At the r2SCAN meta-GGA level, trigonal CoGaIO6 (P-31c, No. 163) shows an in-plane (ab) electron effective mass of 0.42 m_0 and an electron effective mass along c of 0.46 m_0. At the r2SCAN meta-GGA level, rhombohedral Rb5ErHfMo6O24 (R-3c, No. 167) shows an in-plane (ab) electron effective mass of 3.4 m_0 and an electron effective mass along c of 6.8 m_0. At the r2SCAN meta-GGA level, hexagonal ScNi6Si4 (P-6m2, No. 187) shows a L* (CIELAB colour) of 75, a color coordinate a* of 0.00, a b* value of 5 and a chroma in the CIE L*a*b* colour space of 5. According to DFT (PBEsol), cubic CdO2 (Pa-3, No. 205) (-2.4% (110) biaxial strain) has a lowest optical-branch frequency at the BZ center (negative for an imaginary mode) of 73.15 cm^-1, a mean clamped-ion dielectric constant of 4.546 and a directionally averaged long-wavelength refractive index of 2.132.